Calculated properties

Crystal, Space group, Theory, Remark, Result
CaBe4SiAs2, "R-3m, rhombohedral", r2SCAN+rVV10, -, bulk modulus B 84 GPa
Rb2Cd3SnAs4, Cm, r2SCAN+rVV10, "only rough, in a semimetal", "ωp,mid/ωp,max (principal values) 0.86"